DFT results

With r2SCAN meta-GGA, we obtain for scheelite-type yttrium orthovanadate a stiffness coefficient c11 of 257 GPa, a stiffness coefficient c12 of 128 GPa, a stiffness coefficient c13 of 103 GPa, a stiffness coefficient c33 of 223 GPa, a stiffness coefficient c44 of 61.1 GPa and a stiffness coefficient c66 of 76.7 GPa.

Calculations on Ag7 Pb1 (space group Fm3̄m, no. 225) with HSE06 hybrid DFT yield a bulk modulus B of 76 GPa.